First-principles data

Within r²SCAN, Pr5Ge3C (space group P63/mcm) is found to have a resistivity–mean free path product along the worst axis of 86.6 ×10⁻¹⁶ Ω m².